* V9S8 (space group P1): r²SCAN+U and HSE06 maximum squared thickness-shear coupling factor 9.6 %, maximum e31,f 1.28 C/m2, maximum energy harvesting figure of merit 7.3 GPa
* BaO5PdY2 (space group P4/mbm), temperature: 600 K: r2SCAN phononic part of the thermal conductivity for heat flow along the crystallographic a axis 1.7 W/m-K, κph ∥ b 1.7 W/m-K, lattice thermal conductivity along the c axis 2.3 W/m-K